Calculated properties

| compound | symmetry | theory | result |
|---|---|---|---|
| tetragonal VIr | - | r2SCAN-L | unit cell volume 27.73 Å³; number of atoms in the cell 2 |
| CaNiC | P4$_{2}$/mmc, tetragonal | r²SCAN | unit cell volume 94.56 Å³; number of formula units Z 2; volume per atom 15.76 Å³ |
| Mg$_{2}$CaSn$_{2}$S$_{5}$ | I4/mmm, tetragonal | GGA-PBE | unit cell volume 443.2 Å³; number of atoms in the cell 20 |
| Mg$_{2}$Sn$_{2}$STe$_{3}$ | P4mm, tetragonal | LAK | unit cell volume (8 atoms) 238.9 Å³; volume per atom 29.86 Å³ |
| SnPTe$_{3}$ | P2$_{1}$/m, monoclinic | GGA-PBEsol | unit cell volume (10 atoms) 290.7 Å³ |
| H4 K4 Ni1 Pt1 | P4/mmm, No. 123 | MACE-MPA-0+D3(BJ) (machine-learned potential) | unit cell volume (10 atoms) 196.1 Å³ |
| indium(I) bromide | I4$_{1}$/amd, tetragonal | r2SCAN+rVV10 | unit cell volume 499.0 Å³; number of atoms in the cell 16; volume per atom 31.19 Å³ |
| ordered CdSe$_{0.5}$Te$_{0.5}$ | P3m1, trigonal | r²SCAN | unit cell volume 128.0 Å³; number of atoms in the cell 4 |
| cubic Laves phase lanthanum dialuminide | - | r2SCAN+rVV10 | unit cell volume 533.5 Å³; number of formula units Z 8; volume per atom 22.23 Å³ |
| Hf$_{2}$Pd$_{2}$Ag | P4/mbm, tetragonal | r²SCAN | unit cell volume (Z = 2) 184.0 Å³ |
| In$_{4}$BAs$_{3}$Sb$_{2}$ | Cm, monoclinic | HSEsol | unit cell volume (Z = 2) 528.8 Å³; volume per atom 26.44 Å³ |
| indium selenide chloride | P3m1, trigonal | r2SCAN+rVV10 | unit cell volume (Z = 1) 90.39 Å³; volume per atom 30.13 Å³ |
| Er$_{2}$OBr$_{3}$ | C2/m, monoclinic | r2SCAN+rVV10 | unit cell volume (Z = 4) 585.8 Å³; volume per atom 24.41 Å³ |
| CdSnTeO$_{6}$ | P312, trigonal | r²SCAN | unit cell volume 116.2 Å³; number of formula units Z 1 |
| KHg(OCN)$_{3}$ | P2$_{1}$/c, monoclinic | r2SCAN+rVV10 | unit cell volume 681.6 Å³; number of atoms in the cell 44; volume per atom 15.49 Å³ |
| LaPtAl | C2/m, monoclinic | r²SCAN | unit cell volume (12 atoms) 280.7 Å³ |
| SnGeSb$_{4}$S$_{8}$ | C2/m, monoclinic | rVV10 | unit cell volume 691.7 Å³; number of formula units Z 2 |
| Cs$_{2}$SeCl$_{4}$Br$_{2}$ | I4/mmm, tetragonal | WC | unit cell volume 558.0 Å³; number of atoms in the cell 18 |
| TaWSi$_{4}$ | P4/mmm, tetragonal | r²SCAN | unit cell volume 83.52 Å³; number of formula units Z 1; volume per atom 13.92 Å³ |
| hcp cobalt | - | GGA-PBEsol | unit cell volume 20.76 Å³; number of atoms in the cell 2; volume per atom 10.38 Å³ |
| gallium phosphide | R$\bar{3}$m, rhombohedral | GGA-PBE | unit cell volume (hexagonal axes, 12 atoms) 251.9 Å³ |
| LiAc$_{2}$BiO$_{6}$ | P2$_{1}$/c, monoclinic | r²SCAN | unit cell volume 287.0 Å³; number of atoms in the cell 20 |
| WOF$_{3}$ | C2/m, monoclinic | r2SCAN+U+rVV10 | unit cell volume (20 atoms) 247.4 Å³ |
| Li3SbSe4 | Pmn21 | r2SCAN+rVV10 | unit cell volume (Z = 2) 400.6 Å³ |